Computed values

Within PBEsol, quasi-harmonic to first order, at constant pressure, with the electrons' part, if any, orthorhombic ScCoC2 [Amm2, No. 38] is found to have a PBEsol specific heat at constant pressure at 300 K of 73.6 J/(mol K).
Within PBEsol, quasi-harmonic to first order, at constant pressure, with the electrons' part, if any, D024 TiPd3 is found to have a PBEsol specific heat at constant pressure at 300 K of 97.2 J/(mol K).